Computed values

Q: What does DFT-HSE06 give for a (100)-oriented pyroxene-type BiGaO3 surface (a half layer of O termination above O and BiGa, from the bulk band edges)?
A: The surface ionization energy is 6.35 eV.

Q: What does PBEsol + SOC give for CaPtSi3 in I4mm?
A: The phonon energy below which half of the resistivity at 77 K lies is 15 meV.

Q: What does DFT-HSE06 give for ZnRh2O4 in Fd-3m?
A: The formation energy is -1.16 eV/atom.

Q: What does DFT (LDA) give for PbS in F-43m?
A: The calculated band gap is 0.56 eV.
Measurements on PbS (phase not stated) find a band gap of 0.41 eV (bulk crystal).

Task: estimate the DFT-r2SCAN result for Sc5Ru4Cu in P4/mmm.
Answer: plasma frequency 5.39 eV, rms Fermi velocity 6.02 ×10⁵ m/s, resistivity times mean free path 10.8 ×10⁻¹⁶ Ω m², lowest plasma frequency 5.15 eV, highest plasma frequency 5.84 eV and resistivity times mean free path along best axis 10.1 ×10⁻¹⁶ Ω m²

Q: What does r²SCAN shifted to the HSE06 gap + SOC give for HgPoI in C2/m?
A: The calculated onset above band gap is 0.20 eV, the onset of direct absorption at 10 per μm is 1.22 eV, the direct absorption at 589 nm is 33 per μm and the efficiency of an ideal solar cell 0.5 μm thick by direct absorption is 18.7 %.

Task: estimate the mTASK result for Rb2LiTeH in P4/mmm.
Answer: hole mass (harmonic mean over directions) 0.766 m_e

Task: estimate the r²SCAN+rVV10 shifted to the HSE06 gap result for PtP2S6 in R3.
Answer: refractive index at 589 nm (across c) 4.06 and refractive index at 589 nm (along c) 3.22

Task: estimate the DFT-r2SCAN result for YPt4Au8 in I4/mmm.
Answer: states at the Fermi level 0.37 per eV per atom

Task: estimate the DFT-r2SCAN result for Pt2TaGa in P63/mmc.
Answer: calculated band gap 0.00 eV

Q: What does r²SCAN with the coupling to phonons give for Ti5C4H in P3m1?
A: The Sommerfeld coefficient γ in r2SCAN, with any correction for spin-orbit coupling is 8.34 mJ/(mol K²).

Task: estimate the DFT-r2SCAN result for LaHf2N3 in P-3m1.
Answer: states at Fermi level with spin-orbit coupling 0.23 per eV per atom and cohesive energy with spin-orbit coupling 6.89 eV/atom